Computed values

DFT-r2SCAN predicts that orthorhombic V6GaAl5 [Immm] has an electrons per atom (filled shells, V 3d) of 4.0, a band centre from the Fermi level (filled shells, V 3d) of -1.96 eV, an electrons per atom (filled shells, Ga 4s) of 1.1, a band centre from the Fermi level (filled shells, Ga 4s) of -7.64 eV, an electrons per atom (filled shells, Ga 4p) of 2.5 and a band centre from the Fermi level (filled shells, Ga 4p) of -3.95 eV.
DFT-r2SCAN predicts that Au3In [Pmmn] has an electrons per atom (filled shells, Au 5d) of 9.7, a band centre from the Fermi level (filled shells, Au 5d) of -4.65 eV, an electrons per atom (filled shells, In 5s) of 1.3, a band centre from the Fermi level (filled shells, In 5s) of -6.21 eV, an electrons per atom (filled shells, In 5p) of 2.4 and a band centre from the Fermi level (filled shells, In 5p) of -4.17 eV.
DFT-r2SCAN predicts that monoclinic ScZr2As3 [C2/m] has an electrons per atom (filled shells, As 4p) of 3.9 and a band centre from the Fermi level (filled shells, As 4p) of -3.33 eV.
DFT-r2SCAN predicts that trigonal RbNaSeO3 [P-3m1] has an electrons per atom (filled shells, Rb 4p) of 6.0, a band centre from the valence band top (filled shells, Rb 4p) of -8.93 eV, an electrons per atom (filled shells, Se 4p) of 2.2, a band centre from the valence band top (filled shells, Se 4p) of -4.47 eV, an electrons per atom (filled shells, O 2p) of 5.0 and a band centre from the valence band top (filled shells, O 2p) of -2.03 eV.
DFT-r2SCAN gives orthorhombic Ca5ScAg6 [Cmmm] an electrons per atom (filled shells, Sc 3d) of 1.9, a band centre from the Fermi level (filled shells, Sc 3d) of -1.39 eV, an electrons per atom (filled shells, Ag 4d) of 9.9 and a band centre from the Fermi level (filled shells, Ag 4d) of -5.08 eV.
DFT-r2SCAN gives monoclinic CoRh2Se4 [C2/m] an electrons per atom (filled shells, Co 3d) of 7.6, a band centre from the Fermi level (filled shells, Co 3d) of -2.90 eV, an electrons per atom (filled shells, Rh 4d) of 8.0, a band centre from the Fermi level (filled shells, Rh 4d) of -2.98 eV, an electrons per atom (filled shells, Se 4p) of 4.4 and a band centre from the Fermi level (filled shells, Se 4p) of -4.02 eV.
DFT-r2SCAN gives Mg5Au4Ge [P4/mmm] an electrons per atom (filled shells, Au 5d) of 9.8, a band centre from the Fermi level (filled shells, Au 5d) of -5.15 eV, an electrons per atom (filled shells, Ge 4s) of 1.8, a band centre from the Fermi level (filled shells, Ge 4s) of -8.18 eV, an electrons per atom (filled shells, Ge 4p) of 3.5 and a band centre from the Fermi level (filled shells, Ge 4p) of -2.97 eV.
r²SCAN+rVV10 predicts that triclinic C8H24N6NiO4 [P-1] has an electrons per atom (filled shells, N 2p) of 3.4, a band centre from the valence band top (filled shells, N 2p) of -6.56 eV, an electrons per atom (filled shells, H 1s) of 0.6, a band centre from the valence band top (filled shells, H 1s) of -6.43 eV, an electrons per atom (filled shells, Ni 3d) of 8.3 and a band centre from the valence band top (filled shells, Ni 3d) of -2.05 eV.
DFT-r2SCAN predicts that tetragonal Li4MgCd3 [P-4m2] has an electrons per atom (filled shells, Cd 4d) of 10 and a band centre from the Fermi level (filled shells, Cd 4d) of -9.02 eV.
r²SCAN+rVV10 gives Pd2SnTe3 [P-3m1] an electrons per atom (filled shells, Pd 4d) of 9.2, a band centre from the Fermi level (filled shells, Pd 4d) of -3.73 eV, an electrons per atom (filled shells, Sn 5s) of 1.7, a band centre from the Fermi level (filled shells, Sn 5s) of -6.91 eV, an electrons per atom (filled shells, Sn 5p) of 2.2 and a band centre from the Fermi level (filled shells, Sn 5p) of -3.34 eV.
r²SCAN+rVV10 predicts that monoclinic Rb2PaNp2Se6 [C2/m] has an electrons per atom (filled shells, Np 5f) of 4.2, a band centre from the valence band top (filled shells, Np 5f) of -0.90 eV, an electrons per atom (filled shells, Se 4p) of 4.6 and a band centre from the valence band top (filled shells, Se 4p) of -3.05 eV.
DFT-r2SCAN gives tetragonal Sr2CuZn3Ge4 [P-4m2] an electrons per atom (filled shells, Ge 4p) of 3.7 and a band centre from the Fermi level (filled shells, Ge 4p) of -2.74 eV.
r²SCAN+U gives orthorhombic Pb2CoNpO8 [Cmmm] an electrons per atom (filled shells, Np 6d) of 1.6, a band centre from the valence band top (filled shells, Np 6d) of -3.69 eV, an electrons per atom (filled shells, Np 5f) of 3.5, a band centre from the valence band top (filled shells, Np 5f) of -1.76 eV, an electrons per atom (filled shells, O 2p) of 4.8 and a band centre from the valence band top (filled shells, O 2p) of -2.53 eV.
r²SCAN+U gives Ba3ZnMo2O9 [C2] an electrons per atom (filled shells, O 2p) of 5.1 and a band centre from the valence band top (filled shells, O 2p) of -3.62 eV.
DFT-r2SCAN predicts that Hf3Zr4P8 [C2/m] has an electrons per atom (filled shells, Hf 5d) of 3.0, an electrons per atom (filled shells, Zr 4d) of 3.0, an electrons per atom (filled shells, P 3p) of 3.8 and a band centre from the Fermi level (filled shells, P 3p) of -3.70 eV.
DFT-r2SCAN predicts that rhombohedral Ti3ON [R3c] has an electrons per atom (filled shells, Ti 3d) of 2.7, a band centre from the Fermi level (filled shells, Ti 3d) of -2.41 eV, an electrons per atom (filled shells, O 2p) of 4.9, a band centre from the Fermi level (filled shells, O 2p) of -7.64 eV, an electrons per atom (filled shells, N 2p) of 4.2 and a band centre from the Fermi level (filled shells, N 2p) of -5.31 eV.
DFT-r2SCAN gives tetragonal Sr2Rh4GaSn3 [P-4m2] an electrons per atom (filled shells, Rh 4d) of 8.6, a band centre from the Fermi level (filled shells, Rh 4d) of -2.38 eV, an electrons per atom (filled shells, Ga 4s) of 1.3, a band centre from the Fermi level (filled shells, Ga 4s) of -6.43 eV, an electrons per atom (filled shells, Ga 4p) of 2.1 and a band centre from the Fermi level (filled shells, Ga 4p) of -3.00 eV.
DFT-r2SCAN predicts that Sc5HfRh6 [Cmmm] has an electrons per atom (filled shells, Sc 3d) of 1.8, a band centre from the Fermi level (filled shells, Sc 3d) of -2.89 eV, an electrons per atom (filled shells, Hf 5d) of 2.9, a band centre from the Fermi level (filled shells, Hf 5d) of -3.33 eV, an electrons per atom (filled shells, Rh 4d) of 8.4 and a band centre from the Fermi level (filled shells, Rh 4d) of -3.16 eV.
r²SCAN+rVV10 gives orthorhombic Hg3Nb2(SO4)F10 [Fdd2] an electrons per atom (filled shells, Hg 5d) of 9.9, a band centre from the valence band top (filled shells, Hg 5d) of -4.79 eV, an electrons per atom (filled shells, Nb 4d) of 2.2, a band centre from the valence band top (filled shells, Nb 4d) of -5.81 eV, an electrons per atom (filled shells, S 3p) of 1.2 and a band centre from the valence band top (filled shells, S 3p) of -7.48 eV.
DFT-r2SCAN gives orthorhombic Fe2IrPt5 [Pbam] an electrons per atom (filled shells, Fe 3d) of 6.4, a band centre from the Fermi level (filled shells, Fe 3d) of -4.10 eV, an electrons per atom (filled shells, Ir 5d) of 8.0, a band centre from the Fermi level (filled shells, Ir 5d) of -3.20 eV, an electrons per atom (filled shells, Pt 5d) of 8.9 and a band centre from the Fermi level (filled shells, Pt 5d) of -3.81 eV.
DFT-r2SCAN gives Sc2Mn2GeSiC [Cm] an electrons per atom (filled shells, Sc 3d) of 1.9, a band centre from the Fermi level (filled shells, Sc 3d) of -2.54 eV, an electrons per atom (filled shells, Mn 3d) of 5.8, a band centre from the Fermi level (filled shells, Mn 3d) of -2.82 eV, an electrons per atom (filled shells, Ge 4s) of 1.4 and a band centre from the Fermi level (filled shells, Ge 4s) of -9.52 eV.
DFT-r2SCAN predicts that YHf2F11 [Ibam] has an electrons per atom (filled shells, Y 4d) of 0.9, a band centre from the valence band top (filled shells, Y 4d) of -2.41 eV, an electrons per atom (filled shells, Hf 5d) of 1.4, a band centre from the valence band top (filled shells, Hf 5d) of -2.92 eV, an electrons per atom (filled shells, F 2p) of 5.6 and a band centre from the valence band top (filled shells, F 2p) of -1.61 eV.
r²SCAN+rVV10 gives SrCd3Br8 [R-3m] an electrons per atom (filled shells, Cd 4d) of 10, a band centre from the valence band top (filled shells, Cd 4d) of -6.95 eV, an electrons per atom (filled shells, Br 4p) of 5.6 and a band centre from the valence band top (filled shells, Br 4p) of -1.24 eV.
DFT-r2SCAN predicts that trigonal Rb3AgCd2F9 [P-3m1] has an electrons per atom (filled shells, F 2p) of 5.8 and a band centre from the Fermi level (filled shells, F 2p) of -3.38 eV.
DFT-r2SCAN gives orthorhombic NaNb3O8 [Ibam] an electrons per atom (filled shells, Nb 4d) of 2.5, a band centre from the valence band top (filled shells, Nb 4d) of -3.75 eV, an electrons per atom (filled shells, O 2p) of 4.9 and a band centre from the valence band top (filled shells, O 2p) of -2.42 eV.
r²SCAN+U+rVV10 gives triclinic TlMoBr6 [P-1] an electrons per atom (filled shells, Tl 6s) of 1.3, a band centre from the valence band top (filled shells, Tl 6s) of -5.73 eV, an electrons per atom (filled shells, Tl 6p) of 1.3, an electrons per atom (filled shells, Mo 4d) of 4.6, a band centre from the valence band top (filled shells, Mo 4d) of -2.62 eV and an electrons per atom (filled shells, Br 4p) of 5.3.
DFT-r2SCAN predicts that triclinic Zn3(AsO4)2·4H2O [P-1] has an electrons per atom (filled shells, As 4p) of 1.2, a band centre from the valence band top (filled shells, As 4p) of -4.48 eV, an electrons per atom (filled shells, O 2p) of 5.1 and a band centre from the valence band top (filled shells, O 2p) of -2.79 eV.
DFT-r2SCAN gives orthorhombic CeRuH5 [Immm] an electrons per atom (filled shells, H 1s) of 1.1 and a band centre from the Fermi level (filled shells, H 1s) of -4.53 eV.
DFT-r2SCAN predicts that rhombohedral Pa2O4F [R-3m] has an electrons per atom (filled shells, F 2p) of 5.4 and a band centre from the Fermi level (filled shells, F 2p) of -7.03 eV.
DFT-r2SCAN predicts that hexagonal Ba2Ga3Si [P-6m2] has an electrons per atom (filled shells, Ba 5p) of 6.0, a band centre from the Fermi level (filled shells, Ba 5p) of -13.76 eV, an electrons per atom (filled shells, Ga 4s) of 1.2, a band centre from the Fermi level (filled shells, Ga 4s) of -6.54 eV, an electrons per atom (filled shells, Ga 4p) of 2.6 and a band centre from the Fermi level (filled shells, Ga 4p) of -2.40 eV.
r²SCAN+U predicts that monoclinic Sr3CuSb2O9 [C2/m] has an electrons per atom (filled shells, Cu 3d) of 9.1, a band centre from the valence band top (filled shells, Cu 3d) of -3.50 eV, an electrons per atom (filled shells, Sb 5s) of 0.6, a band centre from the valence band top (filled shells, Sb 5s) of -8.61 eV, an electrons per atom (filled shells, Sb 5p) of 1.1 and a band centre from the valence band top (filled shells, Sb 5p) of -5.21 eV.
DFT-r2SCAN predicts that trigonal FrPtAtO6 [P312] has an electrons per atom (filled shells, Pt 5d) of 7.4, a band centre from the valence band top (filled shells, Pt 5d) of -3.94 eV, an electrons per atom (filled shells, At 6p) of 1.7, a band centre from the valence band top (filled shells, At 6p) of -5.85 eV, an electrons per atom (filled shells, O 2p) of 4.8 and a band centre from the valence band top (filled shells, O 2p) of -2.85 eV.